Q: What does HISS give for FeSb2 [I4/mcm] (remark: doubtful)?
A: The unit cell volume (Z = 4) is 258.2 Å³.

Task: estimate the PET-OMat-S (machine-learned potential) result for intermetallic AuGa$_4$ [Ccce, orthorhombic].
Answer: unit cell volume (Z = 4) 385.4 Å³ and volume per atom 19.27 Å³